Q: What does DFT-r2SCAN give for MgLa2O4 (space group Cmce, No. 64)?
A: The heat of formation is -3.52 eV/atom.